At the Boltzmann transport with scattering in proportion to the density of states (r²SCAN's bands fitted to HSE06's, with spin-orbit coupling) level, CoGeTe (Pbca, #61) (temperature: 600, bands: hse06, doping: 21) shows a Seebeck coefficient with 10²¹ electrons per cm³ at 600 K, with scattering in proportion to the density of states of -22 μV/K and a Seebeck coefficient with 10²¹ holes per cm³ at 600 K, with scattering in proportion to the density of states of 7 μV/K.